CS14 in R-3m, No. 166 (at 1.5 GPa) was studied in HSE06+D3, where its computed smallest direct gap equals 3.546 eV.
Ga4AlBAs6 in P3m1, No. 156 (on the lattice of Ga4AlBP6) was studied in optB88-vdW (remark: doubtful: the gap is so narrow that the bands may be crossed or inverted), where its computed smallest direct gap equals 0.096 eV.